Calculations on NpLiKF6 (P-31c, #163) with DFT (r2SCAN) yield a local magnetic moment on Np of 2.57 μ_B.
With DFT (r2SCAN), we obtain for Ag3NiLa4 (P4/mmm, #123) a La-5d N(E_F) per eV per La atom of 1.16, a La-4f N(E_F) per eV per La atom of 0.13, a Ni-3d N(E_F) per eV per Ni atom of 0.55 and an Ag-4d N(E_F) per eV per Ag atom of 0.076.